{"compound": "Sr₂Pt₄Si₃ (strontium platinum silicide)", "space_group": "I-4m2", "system": "(100) face, 4.1-Å-thick slab", "method": "WC", "remark": "doubtful: it includes the strain energy of another functional's geometry", "surface energy [J/m2]": 1.30}
{"compound": "ordered AlSb₀.₅P₀.₅(112) surface", "space_group": "I-42d", "method": "r2SCAN+rVV10", "surface energy [J/m2]": 1.06}
{"compound": "c-boron arsenide(110) surface", "method": "r2SCAN", "surface energy [J/m2]": 1.60}
{"compound": "NiGeP₃(010) surface", "space_group": "Cc", "system": "21.1-Å-thick slab", "method": "PBEsol", "surface energy [J/m2]": 0.91}
{"compound": "Mo₆InS₈ Chevrel phase(10-11) surface", "system": "outermost layer half a layer of In, subsurface S", "method": "r2SCAN", "surface energy [J/m2]": 0.41}
{"compound": "Sr₃Ag₂Al₇ intermetallic", "space_group": "R-3m", "system": "(01-12) face, outermost layer AgAl₂, subsurface Sr", "method": "r2SCAN", "surface energy [J/m2]": 0.85}
{"compound": "sulvanite copper niobium selenide(311) surface", "space_group": "P-43m", "method": "r2SCAN", "remark": "may be polar", "surface energy [J/m2]": 0.61}
{"compound": "TaMo₃ intermetallic", "space_group": "Pm-3n", "system": "(110) face", "method": "r2SCAN", "surface energy [J/m2]": 2.98}
{"compound": "CaGaC3", "space_group": "Pmmm", "system": "(011) surface", "method": "r2SCAN", "remark": "perhaps lowered by a distortion", "surface energy [J/m2]": 0.72}
{"compound": "Sr₂CdAs₂ (strontium cadmium arsenide)", "space_group": "Cmc2₁", "system": "(021) face", "method": "r2SCAN", "remark": "may be polar", "surface energy [J/m2]": 0.77}
{"compound": "CaV₂O₆ (calcium metavanadate)", "space_group": "C2/m", "system": "(20-1) face", "method": "r2SCAN", "surface energy [J/m2]": 0.44}
{"compound": "WBSe(0001) surface", "space_group": "R-3m", "method": "r2SCAN+rVV10", "surface energy [J/m2]": 0.24}
{"compound": "Bi₃SbTe₆(10-1) surface", "space_group": "P2₁/m", "system": "outermost layer Te, subsurface Bi", "method": "r2SCAN+rVV10", "surface energy [J/m2]": 0.30}
{"compound": "Sc₂Sb (scandium antimonide)", "space_group": "P4/nmm", "system": "(101) face, 7.3-Å-thick slab", "method": "HISS+SOC", "remark": "doubtful: it includes the strain energy of another functional's geometry", "surface energy [J/m2]": 1.47}
{"compound": "Zn4MnTe4Se", "space_group": "I-4", "system": "(310) surface", "method": "r2SCAN", "surface energy [J/m2]": 0.44}
{"compound": "Nd₃Rb₃SeS₅(0001) surface", "space_group": "P6₃", "method": "r2SCAN", "surface energy [J/m2]": 0.44}